First-principles data

| formula | symmetry | functional | result |
|---|---|---|---|
| Pt2Ba3Sb3 | Cmcm, #63 | r2SCAN+rVV10 | average atomic basin volume of barium from Bader analysis 28.1 Å³; average atomic basin volume of platinum from Bader analysis 30.1 Å³; average atomic basin volume of antimony from Bader analysis 35.0 Å³ |
| BiCs3F | P21/c, #14 | r2SCAN+rVV10 | volume per atom 41.5 Å3/atom |